Simulation summary

| Formula | Symmetry | Method | Remark | Result |
|---|---|---|---|---|
| In2GeTe4 | I-4 | r2SCAN | signs depend on the cell's orientation | second-harmonic coefficient (d31) 207 pm/V; second-harmonic coefficient (d14) 12.0 pm/V |
| Fe2CoB2 | P4/mbm, no. 127 | r2SCAN | - | log moment slope with log volume 0.84; hydrostatic bulk modulus 249 GPa |